DFT results

[PBEsol] L12 FePd3: unit cell volume = 56.07 Å³, number of atoms in the cell = 4
[PET-OMat-S (machine-learned potential)] Cd4Cu in I4/mmm, tetragonal: unit cell volume (10 atoms) = 199.9 Å³
[LDA] Au4Al in I4/m: unit cell volume (10 atoms) = 162.4 Å³
[r2SCAN] HfN6Ti2Zr3 in Cm, monoclinic: unit cell volume = 268.6 Å³, number of atoms in the cell = 24
[SevenNet-l3i5 (machine-learned potential)] C5Ta2V3 in P-6m2, hexagonal: conventional cell volume (Z = 1) = 101.2 Å³, volume per atom = 10.12 Å³
[r2SCAN] Fe2Pd3Rh3 in Pmmm, orthorhombic: unit cell volume (8 atoms) = 111.5 Å³
[PET-OMAD-S (machine-learned potential)] ordered SnS0.2Te0.8 in I4/mmm, tetragonal: unit-cell volume = 591.1 Å³, number of atoms in the cell = 20
[r2SCAN] Mg7PSr in I4mm, tetragonal: volume of the conventional unit cell = 423.4 Å³, number of formula units Z = 2
[r²SCAN+rVV10] RaBaTe2 in R-3m: unit cell volume (hexagonal axes) = 540.2 Å³, number of atoms in the cell = 12
[r²SCAN+rVV10] C2H2N6 in P2_1/c, monoclinic: volume of the unit cell = 450.4 Å³, number of formula units Z = 4, volume per atom = 11.26 Å³
[HSE06] CdCu2Se4Si in Pmn2_1, orthorhombic: unit-cell volume (16 atoms) = 365.3 Å³
[r2SCAN] Co6Fe5Si in Immm, orthorhombic: cell volume (24 atoms) = 271.1 Å³
[PET-OMat-S+D3(BJ) (machine-learned potential)] berndtite (S2Sn) in P-3m1, trigonal: volume of the unit cell = 67.82 Å³, number of formula units Z = 1
[r²SCAN+SOC] Lu2Se3 in R-3c: unit cell volume (hexagonal axes, Z = 6) = 809.2 Å³, volume per atom = 26.97 Å³
[LDA] Ca3S4Sb2Te2 in R-3m, rhombohedral: volume of the conventional unit cell (hexagonal axes, Z = 3) = 828.8 Å³
[r²SCAN+rVV10] BiCl5Sn in P-1, triclinic: unit cell volume (Z = 2) = 360.2 Å³
[r²SCAN+rVV10] BrO2Ta in Cmcm, orthorhombic: unit cell volume (Z = 4) = 273.6 Å³
[r2SCAN] Ba3Bi3CrO3 in P6_3/mmc, hexagonal: volume of the unit cell (Z = 2) = 531.2 Å³, volume per atom = 26.56 Å³
[r2SCAN] CaIn2Pd in Cmcm, orthorhombic: unit-cell volume (Z = 4) = 363.7 Å³, volume per atom = 22.73 Å³
[HSE06] C3Ti2W2 in R-3m, rhombohedral: unit cell volume (hexagonal axes, Z = 3) = 237.5 Å³
[LDA] RuRh in P4/mmm: volume of the unit cell = 26.32 Å³, number of formula units Z = 1
[PBEsol] HgO2Zn in R3m, rhombohedral: conventional cell volume (hexagonal axes) = 171.0 Å³, number of formula units Z = 3, volume per atom = 14.25 Å³
[LDA] Mo2Si in I4/mcm: cell volume V = 167.7 Å³, number of formula units Z = 4
[PW91] CdSe in Fm-3m: unit cell volume = 187.4 Å³, number of formula units Z = 4
[BLYP] stibiocolumbite (NbO4Sb): unit cell volume = 358.1 Å³, number of formula units Z = 4
[PBEsol] Au3NbTe4 in P-43m, cubic: unit-cell volume (Z = 1) = 237.6 Å³
[LAK] Ga3AlPAs3 in Amm2: unit cell volume = 369.3 Å³, number of formula units Z = 2
[r2SCAN] Al3NiTa2 in P6_3/mmc, hexagonal: unit cell volume = 175.0 Å³, number of formula units Z = 2
[r2SCAN] Al2Mg3Pt3 in P6_3/mcm, hexagonal: unit cell volume (16 atoms) = 264.0 Å³
[PBE] Cl6K2W in Fm-3m, cubic: volume of the conventional unit cell = 991.5 Å³, number of formula units Z = 4
[r²SCAN+U] Cl6NiV in R3, rhombohedral: cell volume (hexagonal axes) = 573.8 Å³, number of formula units Z = 3
[PET-OMat-S (machine-learned potential)] PdSrTe in I4_1md, tetragonal: cell volume V = 332.5 Å³, number of formula units Z = 4, volume per atom = 27.71 Å³